Ba2PtH6 in Cmce | DFT (r2SCAN) | mean electron effective mass: 0.47 m_e
Sr2Pd3Au in R-3m | DFT (r2SCAN) | bulk modulus: 89 GPa